First-principles data

Formula & Symmetry & System & measured & Theory & Remark & Result \\
\hline
HfCoGa5 & P4/mmm & - & - & r2SCAN meta-GGA & - & calculated bandgap energy 0.00 eV \\
Li2AgCl3 & Immm & - & - & BEEF-vdW & doubtful: the result may have an error that comes from the set-up or the analysis & lowest Γ-point phonon frequency excluding acoustic modes (imaginary reported as negative) -209.7 cm-1 \\
Rb2LiGdF6 & Fm-3m & - & - & r2SCAN meta-GGA & - & fluorine 2p occupation number per atom 5.7; DOS-weighted average of E − E$_{VBM}$ over occupied F 2p states -1.51 eV \\
BrCs$_2$F$_5$KMo & No. 107 & -3% (001) biaxial strain & - & CHGNet 0.3.0+D3(BJ) (machine-learned potential) & - & lowest Γ-point phonon frequency excluding acoustic modes (imaginary reported as negative) 49.04 cm-1 \\
C$_8$H$_2$Cl$_4$O$_4$ & No. 12 & pressure: 3 GPa & - & PET-OMat-S+D3(BJ) (machine-learned potential) & - & mean atomic volume 12.3 Å3/atom \\
Ba$_3$Mg$_2$ & No. 123 & - & - & r2SCAN meta-GGA & - & incompressibility 13 GPa \\
NbFe2AlC2 & P63/mmc & - & - & DFT (PBEsol) & - & mean atomic volume 10.7 Å3/atom \\
Ga$_2$Nb$_2$Sc & No. 127 & - & - & r2SCAN meta-GGA & - & EFG tensor eigenvalue V$_{zz}$ for Sc 1.79 ×10²¹ V/m²; electric field gradient asymmetry η at the scandium nucleus 0.00; size of the Sc NMR quadrupolar coupling C$_Q$ 9.52 MHz; frequency of the uppermost Sc NQR line 2.04 MHz; EFG tensor eigenvalue V$_{zz}$ for Nb 6.79 ×10²¹ V/m²; electric field gradient asymmetry η at the niobium nucleus 0.73 \\
LiAgF2 & R-3m & - & - & AFQMC on the volume (with the RPA's size correction) & - & AFQMC bulk modulus 56.3 GPa; V$_0$ (AFQMC) 12.17 Å3/atom; relative AFQMC correction to the equilibrium volume 2.7 % \\
wurtzite zinc monoselenide & - & H$_{i}$ defect & - & r2SCAN with HSE06 band edges & - & (+1/-1) thermodynamic transition level above the valence band edge 1.54 eV; (+1/-1) thermodynamic transition level below the conduction band edge 0.91 eV \\
AgCuPS4 & I-4 & -4.5% biaxial strain in the (001) plane, other dimensions held & - & DFT (PBEsol) & - & lowest Γ-point phonon frequency excluding acoustic modes (imaginary reported as negative) 64.44 cm-1 \\
CrF$_5$Hg & No. 15 & - & - & HSE06 hybrid DFT & - & calculated direct band gap 3.95 eV; calculated band gap with SOC 3.91 eV \\
MnO$_2$Zn & No. 122 & - & - & r2SCAN+U & - & one-dimensional rms displacement of Zn atoms at 0 K 0.044 Å; one-dimensional rms displacement of Mn atoms at 0 K 0.047 Å; one-dimensional rms displacement of O atoms at 0 K 0.056 Å \\
SnSe/SnSe$_2$ vdW heterojunction & - & - & - & r2SCAN+rVV10 with HSE06 band edges & unreliable, as it has next to no gap & conduction-band offset (SnSe minus SnSe$_2$) 1.333 eV \\
MgPd$_2$Zn$_2$ & No. 127 & - & - & r2SCAN meta-GGA & - & size of the Pd NMR quadrupolar coupling C$_Q$ 81.0 MHz; frequency of the uppermost Pd NQR line 23.0 MHz; EFG tensor eigenvalue V$_{zz}$ for Zn -3.56 ×10²¹ V/m²; electric field gradient asymmetry η at the zinc nucleus 0.31; size of the Zn NMR quadrupolar coupling C$_Q$ 10.5 MHz; frequency of the uppermost Zn NQR line 3.09 MHz \\
YSi (yttrium monosilicide) & No. 63 & - & - & r2SCAN meta-GGA & - & density of electronic states at ε$_F$ 0.56 per eV per atom \\
Hg3CdO4 & R-3m & (10-14) surface & - & r2SCAN+rVV10 & - & work function φ 5.05 eV \\
Ag(110)/monolayer MoTe$_2$ junction & - & - & - & r2SCAN+rVV10 & - & work of separation without relaxation 0.788 J/m2; equilibrium interlayer distance d$_{eq}$ 2.65 Å; work function Φ of the contact 4.13 eV \\
SnPbGe4 & Imm2 & - & - & r2SCAN meta-GGA & - & lowest Γ-point phonon frequency excluding acoustic modes (imaginary reported as negative) 34.66 cm-1 \\
monoclinic zirconium(IV) oxide & - & - & formation enthalpy = -1100.6 kJ/mol (baddeleyite) & r2SCAN meta-GGA & - & formation energy -3.74 eV atom⁻¹ \\
Sc2MgPd2 & P4/mbm & - & - & r2SCAN meta-GGA & - & CIELAB lightness 78; CIE a* 1; CIELAB yellow-blue coordinate b* 8; chroma in the CIE L*a*b* colour space 8 \\
Al$_2$GaIr$_2$PdZr$_3$ & No. 38 & - & - & PET-MAD-S 1.6 (machine-learned potential) & - & lowest Γ-point phonon frequency excluding acoustic modes (imaginary reported as negative) 107.6 cm-1 \\
Al$_2$PdZr$_2$ (100) & No. 127 & 19.4 Å thick & - & HSE12 & - & calculated bandgap energy 0.00 eV \\
Cd6SiTe8 & F-43m & (110) surface & - & r2SCAN+rVV10 & - & E$_{surf}$ 0.23 J/m2 \\